{"compound": "KBiC₂O₆", "space_group": "C2/c", "method": "DFT (r2SCAN)", "hole effective mass along a direction 15° from [101] [m0]": 4.2, "hole effective mass along [010] [m0]": 5.2, "hole effective mass along a direction 3° from [10−1] [m0]": 28}
{"compound": "KH₃As₄O₁₂", "space_group": "P1", "method": "DFT (r2SCAN)", "hole eff. mass (3° from a) [m0]": 8.1, "hole mass 10° off the (010) normal [m0]": 40}
{"compound": "CoGeS", "space_group": "P2₁/c", "method": "DFT (r2SCAN)", "hole effective mass along a direction 4° from [10−1] [m0]": 0.41, "hole effective mass along [010] [m0]": 0.49, "hole effective mass along a direction 4° from [101] [m0]": 1.1}
{"compound": "Cs₂AgF₈ (cesium silver fluoride)", "space_group": "C2/m", "method": "DFT (r2SCAN)", "hole effective mass along [010] [m0]": 1.6, "m_h* along c [m0]": 2.8}
{"compound": "SrAl2Br8", "space_group": "P2/c", "method": "r2SCAN+rVV10", "hole effective mass along [010] [m0]": 1.6, "hole eff. mass (7° from a) [m0]": 7.0, "hole effective mass at 7 degrees from the direction perpendicular to the ab plane [m0]": 10}
{"compound": "ordered MnBr₁.₅Cl₀.₅", "space_group": "C2/m", "method": "r2SCAN+U+rVV10", "hole effective mass along [010] [m0]": 0.66, "m_h* along c [m0]": 11}
{"compound": "CsBSe₃", "space_group": "P2₁/c", "method": "r2SCAN+rVV10", "hole effective mass at 7° from the normal to the bc plane [m0]": 1.1, "hole effective mass along [010] [m0]": 1.4, "m* of holes at 7° from the c-axis [m0]": 2.1}
{"compound": "MoNdBO₆", "space_group": "P2₁/c", "method": "DFT (r2SCAN)", "hole effective mass along [010] [m0]": 2.0, "hole eff. mass (10° from a) [m0]": 8.7, "hole effective mass at 10 degrees from the direction perpendicular to the ab plane [m0]": 23}
{"compound": "RaFe₂P₂O₈", "space_group": "P-1", "method": "r2SCAN+U", "hole effective mass along [010] [m0]": 2.1}
{"compound": "Zn₂KRbAsP", "space_group": "P3m1", "method": "r2SCAN+rVV10", "hole effective mass in the ab plane [m0]": 0.29}
{"compound": "CsLi₂BaCl₅ (cesium lithium barium chloride)", "space_group": "P4/mmm", "method": "r2SCAN+rVV10", "hole effective mass in the ab plane [m0]": 1.8, "m_h* along c [m0]": 18}
{"compound": "SmZnPO", "space_group": "R-3m", "method": "DFT (r2SCAN)", "hole effective mass in the ab plane [m0]": 0.34, "m_h* along c [m0]": 4.1}
{"compound": "C3H4KN3O4", "space_group": "C2/m", "method": "r2SCAN+rVV10", "hole effective mass along a direction 9° from [101] [m0]": 18, "hole effective mass along a direction 16° from [10−1] [m0]": 42}
{"compound": "CaLi₂SiO₄", "space_group": "I-42m", "method": "DFT (r2SCAN)", "hole effective mass in the ab plane [m0]": 2.9, "m_h* along c [m0]": 2.8}
{"compound": "ordered SnSe₀.₅S₁.₅", "space_group": "P-1", "method": "r2SCAN+rVV10", "hole eff. mass (19° from a) [m0]": 1.3, "hole effective mass along a direction 13° from [1−10] [m0]": 1.8, "hole effective mass at 4 degrees from the direction perpendicular to the ab plane [m0]": 1.9}
{"compound": "K₃Li₂PbF₉ (potassium lithium lead fluoride)", "space_group": "P-3m1", "method": "DFT (r2SCAN)", "hole effective mass in the ab plane [m0]": 3.4}